{"compound": "Au3ScO6", "space_group": "P-1", "method": "r²SCAN", "constant-volume heat capacity (Cv, 50 K) [J/(mol K)]": 41, "constant-volume heat capacity (Cv, 100 K) [J/(mol K)]": 92, "constant-volume heat capacity (Cv, 200 K) [J/(mol K)]": 152, "constant-volume heat capacity (Cv, 298 K) [J/(mol K)]": 189, "constant-volume heat capacity (Cv, 600 K) [J/(mol K)]": 230, "constant-volume heat capacity (Cv, 1000 K) [J/(mol K)]": 242}
{"compound": "CuGeON", "space_group": "Pmc21", "method": "r²SCAN", "constant-volume heat capacity (Cv, 50 K) [J/(mol K)]": 14.8, "constant-volume heat capacity (Cv, 100 K) [J/(mol K)]": 34.8, "constant-volume heat capacity (Cv, 200 K) [J/(mol K)]": 58.4, "constant-volume heat capacity (Cv, 298 K) [J/(mol K)]": 72.4, "constant-volume heat capacity (Cv, 600 K) [J/(mol K)]": 90.4, "constant-volume heat capacity (Cv, 1000 K) [J/(mol K)]": 96.0}
{"compound": "ZrP2S6", "space_group": "P42/m", "method": "r²SCAN", "constant-volume heat capacity (Cv, 50 K) [J/(mol K)]": 45.9, "constant-volume heat capacity (Cv, 100 K) [J/(mol K)]": 101.7, "constant-volume heat capacity (Cv, 200 K) [J/(mol K)]": 162.0, "constant-volume heat capacity (Cv, 298 K) [J/(mol K)]": 189.0, "constant-volume heat capacity (Cv, 600 K) [J/(mol K)]": 214.2, "constant-volume heat capacity (Cv, 1000 K) [J/(mol K)]": 220.5}
{"compound": "CsK2Ag3Bi2", "space_group": "R-3m", "method": "r²SCAN+rVV10", "constant-volume heat capacity (Cv, 50 K) [J/(mol K)]": 130.4, "constant-volume heat capacity (Cv, 100 K) [J/(mol K)]": 175.2, "constant-volume heat capacity (Cv, 200 K) [J/(mol K)]": 192.8, "constant-volume heat capacity (Cv, 298 K) [J/(mol K)]": 196.8, "constant-volume heat capacity (Cv, 600 K) [J/(mol K)]": 198.4, "constant-volume heat capacity (Cv, 1000 K) [J/(mol K)]": 199.2}
{"compound": "LaBi2O4I", "space_group": "P4/mmm", "method": "r²SCAN", "constant-volume heat capacity (Cv, 50 K) [J/(mol K)]": 57.6, "constant-volume heat capacity (Cv, 100 K) [J/(mol K)]": 102.4, "constant-volume heat capacity (Cv, 200 K) [J/(mol K)]": 154.4, "constant-volume heat capacity (Cv, 298 K) [J/(mol K)]": 175.2, "constant-volume heat capacity (Cv, 600 K) [J/(mol K)]": 192.8, "constant-volume heat capacity (Cv, 1000 K) [J/(mol K)]": 196.8}
{"compound": "MgPdTeO6", "space_group": "P-31c", "method": "r²SCAN", "constant-volume heat capacity (Cv, 50 K) [J/(mol K)]": 14.4, "constant-volume heat capacity (Cv, 100 K) [J/(mol K)]": 51.3, "constant-volume heat capacity (Cv, 200 K) [J/(mol K)]": 117.9, "constant-volume heat capacity (Cv, 298 K) [J/(mol K)]": 159.3, "constant-volume heat capacity (Cv, 600 K) [J/(mol K)]": 204.3, "constant-volume heat capacity (Cv, 1000 K) [J/(mol K)]": 216.9}
{"compound": "Na2P2S6", "space_group": "P21/m", "method": "r²SCAN", "constant-volume heat capacity (Cv, 50 K) [J/(mol K)]": 70, "constant-volume heat capacity (Cv, 100 K) [J/(mol K)]": 130, "constant-volume heat capacity (Cv, 200 K) [J/(mol K)]": 189, "constant-volume heat capacity (Cv, 298 K) [J/(mol K)]": 214, "constant-volume heat capacity (Cv, 600 K) [J/(mol K)]": 239, "constant-volume heat capacity (Cv, 1000 K) [J/(mol K)]": 245}
{"compound": "lithium monouranate (Li2UO4)", "space_group": "Pnma", "method": "r²SCAN", "constant-volume heat capacity (Cv, 50 K) [J/(mol K)]": 19.6, "constant-volume heat capacity (Cv, 100 K) [J/(mol K)]": 54.6, "constant-volume heat capacity (Cv, 200 K) [J/(mol K)]": 109.2, "constant-volume heat capacity (Cv, 298 K) [J/(mol K)]": 136.5, "constant-volume heat capacity (Cv, 600 K) [J/(mol K)]": 163.1, "constant-volume heat capacity (Cv, 1000 K) [J/(mol K)]": 170.1}
{"compound": "AgSO4·H2O", "space_group": "P-1", "method": "r²SCAN+rVV10", "constant-volume heat capacity (Cv, 50 K) [J/(mol K)]": 30.6, "constant-volume heat capacity (Cv, 100 K) [J/(mol K)]": 62.1, "constant-volume heat capacity (Cv, 200 K) [J/(mol K)]": 103.5, "constant-volume heat capacity (Cv, 298 K) [J/(mol K)]": 131.4, "constant-volume heat capacity (Cv, 600 K) [J/(mol K)]": 175.5, "constant-volume heat capacity (Cv, 1000 K) [J/(mol K)]": 197.1}
{"compound": "CoMnO4", "space_group": "Pmc2_1", "method": "r²SCAN+U+rVV10", "constant-volume heat capacity (Cv, 50 K) [J/(mol K)]": 7.8, "constant-volume heat capacity (Cv, 100 K) [J/(mol K)]": 25.2, "constant-volume heat capacity (Cv, 200 K) [J/(mol K)]": 70.2, "constant-volume heat capacity (Cv, 298 K) [J/(mol K)]": 101.4, "constant-volume heat capacity (Cv, 600 K) [J/(mol K)]": 135.0, "constant-volume heat capacity (Cv, 1000 K) [J/(mol K)]": 144.0}
{"compound": "Cs2Se3", "space_group": "Cmc2_1", "method": "r²SCAN+rVV10", "constant-volume heat capacity (Cv, 50 K) [J/(mol K)]": 78.0, "constant-volume heat capacity (Cv, 100 K) [J/(mol K)]": 104.5, "constant-volume heat capacity (Cv, 200 K) [J/(mol K)]": 118.5, "constant-volume heat capacity (Cv, 298 K) [J/(mol K)]": 121.5, "constant-volume heat capacity (Cv, 600 K) [J/(mol K)]": 124.0, "constant-volume heat capacity (Cv, 1000 K) [J/(mol K)]": 124.5}
{"compound": "discandium trisulfide (Sc2S3)", "space_group": "Fddd", "method": "r²SCAN", "constant-volume heat capacity (Cv, 50 K) [J/(mol K)]": 17.0, "constant-volume heat capacity (Cv, 100 K) [J/(mol K)]": 57.0, "constant-volume heat capacity (Cv, 200 K) [J/(mol K)]": 98.5, "constant-volume heat capacity (Cv, 298 K) [J/(mol K)]": 111.5, "constant-volume heat capacity (Cv, 600 K) [J/(mol K)]": 121.5, "constant-volume heat capacity (Cv, 1000 K) [J/(mol K)]": 123.5}